Calculations on La2B8O15 in P2/c with r²SCAN yield a hole Fröhlich coupling constant of 7.39 and a mean longitudinal optical phonon energy of 73 meV. With r²SCAN, we obtain for Y$_{2}$Ag$_{2}$Si$_{3}$ in Cmcm, No. 63 an optical absorption per unit volume of a small spherical particle in water between 400 and 700 nm of 13 μm²/μm³ and an optical absorption per unit volume of a small spherical particle in water between 700 and 1350 nm of 5.1 μm²/μm³. With r²SCAN, we obtain for CaYRh$_{2}$As$_{2}$ in P$\bar{3}$m1, No. 164 (remark: metallic, and in good metals electrons carry most of the heat) a K/G of 3.25, a longitudinal sound velocity v$_{L}$ of 4.60 km/s, a transverse speed of sound of 2.15 km/s, a mean acoustic wave velocity of 2.42 km/s, a θ$_{D}$ of 263 K and a κ$_{min}$ of 0.66 W m⁻¹ K⁻¹. With PBEsol+SOC, we obtain for Fr$_{2}$Mn$_{2}$BrCl$_{5}$ in Amm2, No. 38 (remark: not the ground state) a net spin moment of 1.00 μ_B/atom.